{"compound": "InAsS3Se", "space_group": "P1, triclinic", "method": "PET-OMat-S (machine-learned potential)", "unit cell volume [Å³]": 174.3, "number of formula units Z": 1, "volume per atom [Å³]": 29.05}
{"compound": "Au5Se", "space_group": "P-62m, hexagonal", "method": "vdW-DF2", "unit cell volume [Å³]": 127.3, "number of atoms in the cell": 6, "volume per atom [Å³]": 21.22}
{"compound": "NaCl-type tin monophosphide", "method": "AM05", "unit cell volume (Z = 4) [Å³]": 171.1}
{"compound": "Pt3Au2", "space_group": "R-3m, rhombohedral", "method": "r2SCAN", "unit cell volume (hexagonal axes, Z = 3) [Å³]": 241.9}
{"compound": "silver dicyanamide (AgC2N3)", "space_group": "Pnma, orthorhombic", "method": "r2SCAN", "unit cell volume [Å³]": 352.8, "number of atoms in the cell": 24, "volume per atom [Å³]": 14.70}
{"compound": "TlCuO2", "space_group": "Cmcm, orthorhombic", "method": "r2SCAN+U", "unit cell volume (16 atoms) [Å³]": 269.1, "volume per atom [Å³]": 16.82}
{"compound": "Pt3RhO5", "space_group": "Pm", "method": "r2SCAN", "unit cell volume [Å³]": 446.4, "number of formula units Z": 4, "volume per atom [Å³]": 12.40}
{"compound": "Ca4Al3GaO10", "space_group": "C2/m, monoclinic", "method": "r2SCAN", "unit cell volume [Å³]": 419.5, "number of atoms in the cell": 36}
{"compound": "RbAgCuF5", "space_group": "C2/c, monoclinic", "method": "r2SCAN+rVV10", "unit cell volume [Å³]": 475.2, "number of formula units Z": 4}
{"compound": "orthorhombic palladium disulfide", "method": "r2SCAN+rVV10", "unit cell volume (12 atoms) [Å³]": 228.8}
{"compound": "Y2Rh", "space_group": "Fm-3m, cubic", "method": "vdW-DF-C09", "unit cell volume (Z = 4) [Å³]": 303.0}
{"compound": "RhPd", "space_group": "P-6m2, hexagonal", "method": "LDA", "unit cell volume [Å³]": 27.54, "number of atoms in the cell": 2}
{"compound": "B3 zinc oxide", "method": "PET-OMAD-S+D3(BJ) (machine-learned potential)", "unit cell volume (8 atoms) [Å³]": 92.69}
{"compound": "wurtzite zinc selenide", "space_group": "P63mc, hexagonal", "method": "PBEsol", "unit cell volume (4 atoms) [Å³]": 89.69}
{"compound": "Ba3MgS4", "space_group": "Pm-3m, cubic", "method": "PET-OMAD-S (machine-learned potential)", "unit cell volume [Å³]": 234.1, "number of atoms in the cell": 8}
{"compound": "Na4SeO5", "space_group": "P-1, triclinic", "method": "MACE-MPA-0 (machine-learned potential)", "unit cell volume [Å³]": 263.6, "number of formula units Z": 2}
{"compound": "RhPd3", "space_group": "I4/mmm, tetragonal", "method": "optB88-vdW", "remark": "doubtful", "unit cell volume [Å³]": 119.9, "number of atoms in the cell": 8}
{"compound": "boron nitride (BN)", "space_group": "P-6m2, hexagonal", "method": "LDA", "unit cell volume (Z = 2) [Å³]": 34.61}
{"compound": "InGeTe", "space_group": "R-3m, rhombohedral", "method": "r2SCAN+rVV10", "unit cell volume (hexagonal axes) [Å³]": 561.6, "number of formula units Z": 6}
{"compound": "Sb2OSeS", "space_group": "P21/m, monoclinic", "method": "HSE06+D3", "unit cell volume [Å³]": 209.7, "number of formula units Z": 2, "volume per atom [Å³]": 20.97}
{"compound": "spinel Y2MgS4", "space_group": "Fd-3m", "method": "r2SCAN+rVV10", "unit cell volume [Å³]": 1369, "number of atoms in the cell": 56}
{"compound": "TaW7", "space_group": "Im-3m, cubic", "method": "rVV10", "unit cell volume [Å³]": 265.0, "number of atoms in the cell": 16}
{"compound": "MgBeSi2As4", "space_group": "I-4", "method": "PET-OMAD-S (machine-learned potential)", "unit cell volume [Å³]": 336.9, "number of atoms in the cell": 16, "volume per atom [Å³]": 21.05}
{"compound": "LiCd5InS7", "space_group": "Pm", "method": "HSEsol", "unit cell volume [Å³]": 663.3, "number of atoms in the cell": 28}